At the DFT-r2SCAN level, Ba2AuGa7 in P4mm shows a C11 of 92.2 GPa, a C12 of 34.3 GPa, a C13 of 43.2 GPa, a C33 of 93.9 GPa, a C44 of 36.4 GPa and a C66 of 33.9 GPa.
At the DFT-r2SCAN level, TaPdPt2 in Pmmn shows a C44 of 103 GPa, a C55 of 78.2 GPa and a C66 of 62.9 GPa.
At the r²SCAN+rVV10 level, La3SbP2 in Immm shows a C11 of 122 GPa, a C12 of 23.2 GPa, a C13 of 62.3 GPa, a C22 of 157 GPa, a C23 of 22.3 GPa and a C33 of 126 GPa.
At the r²SCAN+rVV10 level, C13H21NO3 in P21 shows a C46 of 4.0 GPa.
At the DFT-r2SCAN level, Y3Mg2Pd2CuAl in Amm2 shows a C11 of 99.7 GPa, a C12 of 69.9 GPa, a C13 of 72.3 GPa, a C22 of 112 GPa, a C23 of 48.7 GPa and a C33 of 103 GPa.
At the DFT-r2SCAN level, YAlS3 in Pnma shows a C11 of 158 GPa, a C12 of 68.4 GPa, a C13 of 64.3 GPa, a C22 of 137 GPa, a C23 of 59.0 GPa and a C33 of 138 GPa.
At the DFT-r2SCAN level, Cu3MoO3F3 in R3 (remark: elastically unstable) shows a C11 of 123 GPa, a C12 of 119 GPa, a C13 of 33.5 GPa, a C33 of 61.0 GPa, a C44 of 1.6 GPa and a C14 of -0.3 GPa.
At the DFT-r2SCAN level, Ba3Mg7Sn4 in C2/m shows a C11 of 81.5 GPa, a C12 of 17.8 GPa, a C13 of 10.1 GPa, a C22 of 79.5 GPa, a C23 of 30.0 GPa and a C33 of 58.4 GPa.
According to DFT-r2SCAN, ErCoSi2 in Cmcm has a C11 of 203 GPa, a C12 of 93.1 GPa, a C13 of 72.7 GPa, a C22 of 231 GPa, a C23 of 123 GPa and a C33 of 238 GPa.
At the DFT-r2SCAN level, EuCu2 in Imma shows a C11 of 107 GPa, a C12 of 45.7 GPa, a C13 of 56.8 GPa, a C22 of 80.7 GPa, a C23 of 36.9 GPa and a C33 of 91.9 GPa.
According to DFT-r2SCAN, Yb2IrGe2 in C2/m has a C11 of 143 GPa, a C12 of 50.9 GPa, a C13 of 49.4 GPa, a C22 of 157 GPa, a C23 of 68.7 GPa and a C33 of 145 GPa.
At the r²SCAN+rVV10 level, C4H5O3F3 in P-1 shows a C24 of 1.1 GPa, a C25 of -0.5 GPa, a C26 of -1.7 GPa, a C34 of -1.3 GPa, a C35 of 1.1 GPa and a C36 of -0.6 GPa.